Computed values

Q: What does DFT-r2SCAN give for Ir3La6O [Cmc21]?
A: The plasma frequency ω_p is 1.57 eV, the RMS Fermi velocity is 2.01 ×10⁵ m/s, the ρλ is 43.9 ×10⁻¹⁶ Ω m², the ω_p,min is 1.50 eV, the maximum Drude plasma frequency is 1.66 eV and the resistivity–mean free path product along the best axis is 39.7 ×10⁻¹⁶ Ω m².

Task: estimate the DFT-r2SCAN result for Ta12W [R-3m].
Answer: plasma frequency ω_p 2.51 eV, RMS Fermi velocity 2.85 ×10⁵ m/s, ρλ 25.5 ×10⁻¹⁶ Ω m², ω_p,min 2.11 eV, maximum Drude plasma frequency 2.69 eV and resistivity–mean free path product along the best axis 24.5 ×10⁻¹⁶ Ω m²

Task: estimate the DFT-r2SCAN result for Mg7Y [I4/mmm].
Answer: plasma frequency ω_p 5.33 eV, RMS Fermi velocity 7.39 ×10⁵ m/s, ρλ 13.6 ×10⁻¹⁶ Ω m², ω_p,min 4.15 eV, maximum Drude plasma frequency 5.83 eV and resistivity–mean free path product along the best axis 11.4 ×10⁻¹⁶ Ω m²

Q: What does DFT-r2SCAN give for Al3Ca2MgZn4 [P-4m2]?
A: The plasma frequency ω_p is 5.79 eV, the RMS Fermi velocity is 7.92 ×10⁵ m/s, the ρλ is 12.0 ×10⁻¹⁶ Ω m², the ω_p,min is 5.65 eV, the maximum Drude plasma frequency is 5.86 eV and the resistivity–mean free path product along the best axis is 11.3 ×10⁻¹⁶ Ω m².

Q: What does DFT-r2SCAN give for CaLaPdZn [Amm2]?
A: The plasma frequency ω_p is 3.22 eV, the RMS Fermi velocity is 3.57 ×10⁵ m/s, the ρλ is 18.9 ×10⁻¹⁶ Ω m², the ω_p,min is 3.17 eV, the maximum Drude plasma frequency is 3.26 eV and the resistivity–mean free path product along the best axis is 18.4 ×10⁻¹⁶ Ω m².

Task: estimate the DFT-r2SCAN result for MgAg2Au9 [P4/mmm].
Answer: plasma frequency ω_p 7.42 eV, RMS Fermi velocity 11.5 ×10⁵ m/s, ρλ 10.6 ×10⁻¹⁶ Ω m², ω_p,min 7.20 eV, maximum Drude plasma frequency 7.52 eV and resistivity–mean free path product along the best axis 10.4 ×10⁻¹⁶ Ω m²

Task: estimate the DFT-r2SCAN result for Al4Au3Ca2Si [P-4m2].
Answer: plasma frequency ω_p 5.22 eV, RMS Fermi velocity 7.14 ×10⁵ m/s, ρλ 13.4 ×10⁻¹⁶ Ω m², ω_p,min 3.74 eV, maximum Drude plasma frequency 5.82 eV and resistivity–mean free path product along the best axis 10.9 ×10⁻¹⁶ Ω m²

Task: estimate the r²SCAN+rVV10 result for ScSe5 [Cmcm].
Answer: plasma frequency ω_p 3.86 eV, RMS Fermi velocity 8.12 ×10⁵ m/s, ρλ 27.7 ×10⁻¹⁶ Ω m², ω_p,min 0.29 eV, maximum Drude plasma frequency 5.46 eV and resistivity–mean free path product along the best axis 13.8 ×10⁻¹⁶ Ω m²

Q: What does DFT-r2SCAN give for Nb5GaB2 [I4/mcm]?
A: The plasma frequency ω_p is 2.65 eV, the RMS Fermi velocity is 2.85 ×10⁵ m/s, the ρλ is 21.4 ×10⁻¹⁶ Ω m², the ω_p,min is 2.26 eV, the maximum Drude plasma frequency is 2.82 eV and the resistivity–mean free path product along the best axis is 19.4 ×10⁻¹⁶ Ω m².

Q: What does r²SCAN+rVV10 give for GaSb2Zn [I-42d]?
A: The plasma frequency ω_p is 4.51 eV, the RMS Fermi velocity is 6.44 ×10⁵ m/s, the ρλ is 17.4 ×10⁻¹⁶ Ω m², the ω_p,min is 4.46 eV, the maximum Drude plasma frequency is 4.63 eV and the resistivity–mean free path product along the best axis is 16.9 ×10⁻¹⁶ Ω m².

Q: What does DFT-r2SCAN give for Mg6Pt [Cmcm]?
A: The plasma frequency ω_p is 5.39 eV, the RMS Fermi velocity is 8.10 ×10⁵ m/s, the ρλ is 14.7 ×10⁻¹⁶ Ω m², the ω_p,min is 4.54 eV, the maximum Drude plasma frequency is 5.97 eV and the resistivity–mean free path product along the best axis is 12.8 ×10⁻¹⁶ Ω m².

Q: What does DFT-r2SCAN give for Ru4Sc5Y [P4/mmm]?
A: The plasma frequency ω_p is 4.32 eV, the RMS Fermi velocity is 4.33 ×10⁵ m/s, the ρλ is 12.4 ×10⁻¹⁶ Ω m², the ω_p,min is 4.15 eV, the maximum Drude plasma frequency is 4.40 eV and the resistivity–mean free path product along the best axis is 12.1 ×10⁻¹⁶ Ω m².

Task: estimate the DFT-r2SCAN result for Gd3Ge2Mg3Pt [P-62m].
Answer: plasma frequency ω_p 2.12 eV, RMS Fermi velocity 2.91 ×10⁵ m/s, ρλ 35.4 ×10⁻¹⁶ Ω m², ω_p,min 1.68 eV, maximum Drude plasma frequency 2.80 eV and resistivity–mean free path product along the best axis 23.1 ×10⁻¹⁶ Ω m²

Task: estimate the DFT-r2SCAN result for Au9Ca3Sb2 [Immm].
Answer: plasma frequency ω_p 3.91 eV, RMS Fermi velocity 6.78 ×10⁵ m/s, ρλ 23.3 ×10⁻¹⁶ Ω m², ω_p,min 3.09 eV, maximum Drude plasma frequency 4.55 eV and resistivity–mean free path product along the best axis 18.8 ×10⁻¹⁶ Ω m²

Q: What does DFT-r2SCAN give for CuInPd6 [P4/mmm]?
A: The plasma frequency ω_p is 5.26 eV, the RMS Fermi velocity is 4.26 ×10⁵ m/s, the ρλ is 9.20 ×10⁻¹⁶ Ω m², the ω_p,min is 5.23 eV, the maximum Drude plasma frequency is 5.27 eV and the resistivity–mean free path product along the best axis is 9.04 ×10⁻¹⁶ Ω m².

Q: What does DFT-r2SCAN give for Al4LaNi [Cmcm]?
A: The plasma frequency ω_p is 4.05 eV, the RMS Fermi velocity is 5.72 ×10⁵ m/s, the ρλ is 18.7 ×10⁻¹⁶ Ω m², the ω_p,min is 3.11 eV, the maximum Drude plasma frequency is 4.84 eV and the resistivity–mean free path product along the best axis is 13.1 ×10⁻¹⁶ Ω m².

Q: What does DFT-r2SCAN give for AuPd2Ti [P4/mmm]?
A: The plasma frequency ω_p is 4.12 eV, the RMS Fermi velocity is 4.46 ×10⁵ m/s, the ρλ is 14.1 ×10⁻¹⁶ Ω m², the ω_p,min is 4.04 eV, the maximum Drude plasma frequency is 4.16 eV and the resistivity–mean free path product along the best axis is 13.1 ×10⁻¹⁶ Ω m².

Task: estimate the DFT-r2SCAN result for NdP2Ru2 [I4/mmm].
Answer: plasma frequency ω_p 4.74 eV, RMS Fermi velocity 6.28 ×10⁵ m/s, ρλ 14.0 ×10⁻¹⁶ Ω m², ω_p,min 4.00 eV, maximum Drude plasma frequency 5.96 eV and resistivity–mean free path product along the best axis 9.28 ×10⁻¹⁶ Ω m²

Task: estimate the DFT-r2SCAN result for Ag4Al4Mg3 [Immm].
Answer: plasma frequency ω_p 5.68 eV, RMS Fermi velocity 9.64 ×10⁵ m/s, ρλ 15.4 ×10⁻¹⁶ Ω m², ω_p,min 5.23 eV, maximum Drude plasma frequency 6.31 eV and resistivity–mean free path product along the best axis 13.6 ×10⁻¹⁶ Ω m²

Q: What does DFT-r2SCAN give for As2MgZr [R-3m]?
A: The plasma frequency ω_p is 2.63 eV, the RMS Fermi velocity is 5.80 ×10⁵ m/s, the ρλ is 42.2 ×10⁻¹⁶ Ω m², the ω_p,min is 2.35 eV, the maximum Drude plasma frequency is 2.75 eV and the resistivity–mean free path product along the best axis is 39.0 ×10⁻¹⁶ Ω m².

Task: estimate the DFT-r2SCAN result for AgAuPd [I4mm].
Answer: plasma frequency ω_p 7.06 eV, RMS Fermi velocity 9.36 ×10⁵ m/s, ρλ 9.80 ×10⁻¹⁶ Ω m², ω_p,min 6.67 eV, maximum Drude plasma frequency 7.25 eV and resistivity–mean free path product along the best axis 8.82 ×10⁻¹⁶ Ω m²

Q: What does DFT-r2SCAN give for RhSc3Si3 [C2/m]?
A: The plasma frequency ω_p is 2.42 eV, the RMS Fermi velocity is 2.82 ×10⁵ m/s, the ρλ is 25.2 ×10⁻¹⁶ Ω m², the ω_p,min is 2.26 eV, the maximum Drude plasma frequency is 2.59 eV and the resistivity–mean free path product along the best axis is 22.1 ×10⁻¹⁶ Ω m².

Task: estimate the DFT-r2SCAN result for La4PtN2 [Cmcm].
Answer: plasma frequency ω_p 2.76 eV, RMS Fermi velocity 3.11 ×10⁵ m/s, ρλ 21.5 ×10⁻¹⁶ Ω m², ω_p,min 2.36 eV, maximum Drude plasma frequency 3.34 eV and resistivity–mean free path product along the best axis 15.9 ×10⁻¹⁶ Ω m²

Q: What does DFT-r2SCAN give for Ga2NNb3 [P4132]?
A: The plasma frequency ω_p is 1.79 eV, the RMS Fermi velocity is 2.24 ×10⁵ m/s and the ρλ is 38.2 ×10⁻¹⁶ Ω m².